At the r²SCAN+U level, nadorite (ClO2PbSb) shows a ρ_calc of 6.93 g/cm³ and an energy above the lowest-energy combination of other phases of -56 meV atom⁻¹. Measurements on ClO2PbSb (Cmcm) find a density of 7.02 g/cm³ (nadorite). At the r²SCAN level, Au2GdZn [Fm-3m] shows a maximum local moment m_max of 7.07 μB, a volume magnetization μ0M of 1.07 T, an absolute value of the spin polarization at EF of 5 % and a min(E_non-FM) − EFM of 4 meV per magnetic atom. At the r²SCAN+rVV10 level, Rb2Mg2AsP [P-6m2] shows a V/N of 30.4 Å^3/atom. At the PET-OMAD-S (machine-learned potential) level, Hf3N4Sc [Pm-3m] shows a V/N of 11.3 Å^3/atom. According to r²SCAN+rVV10, Ho2S2Se [Immm] has a formation enthalpy of -2.34 eV/atom. At the r²SCAN+U level, F4Na4NiO [R3m] shows a volume magnetization μ0M of 0.00 T and a min(E_non-FM) − EFM of -18 meV per magnetic atom. At the HSE06, on the structure from r²SCAN, of the electrons alone, at long wavelengths level, cryolite-type F6LuNa3 shows a refractive index n (HSE06) of 1.378 and a Δn (HSE06) of 0.010. According to r²SCAN, BCdRh3 [Pm-3m] has a ρ_calc of 10.35 g/cm³, an E_coh of 4.95 eV/atom and an electronic DOS g(EF) of 0.82 per eV per atom. At the an optimally tuned hybrid (PBE-based, with a spin-orbit correction) level, Cu3PS4 [Pmn2_1] shows a theoretical difference between the minimum direct gap and the fundamental gap with the optimally tuned hybrid functional of 0.12 eV. At the PBE+D3 level, a sheet of 1T-SSeSn (3 layers) shows a cleavage energy of 0.31 J/m^2. According to r²SCAN, Cu2TaZr [P-6m2] has a V/N of 16.2 Å^3/atom. At the r²SCAN level, AuPb4Rb3 [Pmmn] shows a ρ_calc of 6.41 g/cm³, an energy above the lowest-energy combination of other phases of -35 meV atom⁻¹ and an E_coh of 2.48 eV/atom.